Calculated properties

Crystal & Space group & System & Functional & Formation energy [eV per atom] & measured \\
\hline
rock-salt AgCl & Fm-3m & - & PBEsol & -0.42 & formation enthalpy = -127.01 kJ/mol (298.15 K) \\
MnRu$_2$Al & R$\bar{3}$m, rhombohedral & - & PBEsol & -0.37 & - \\
CCl3F & Pnma & - & rVV10 & -0.69 & - \\
Mg$_6$In$_3$Al & P$\bar{3}$m1, trigonal & - & r2SCAN & -0.02 & - \\
RbSc$_2$Cl$_7$ & Cmmm, orthorhombic & - & PBEsol & -2.12 & - \\
Zr$_2$SiAs$_3$ & P$\bar{4}$m2, tetragonal & - & r2SCAN & -0.90 & - \\
ZrCl2 & P63/mmc & - & r²SCAN+rVV10 & -2.04 & ZrCl2 (phase not stated): formation enthalpy = -502 kJ/mol (298.15 K) \\
Sr$_{0.75}$Ca$_{0.25}$WO$_4$ & I4$_1$/a, tetragonal & chemically disordered alloy & r2SCAN & -2.88 & - \\
ZnGaSnSb$_3$ & I4mm, tetragonal & - & r²SCAN+rVV10 & 0.10 & - \\
LaCrTiO$_6$ & P$\bar{3}$1c, trigonal & - & r²SCAN+U & -2.85 & - \\
Ag$_3$ZnFe$_3$F$_{14}$ & R$\bar{3}$m, rhombohedral & - & r2SCAN & -2.18 & - \\
C$_{20}$H$_{18}$CdN$_8$O$_{10}$ & P$\bar{1}$, triclinic & - & r²SCAN+rVV10 & -0.33 & - \\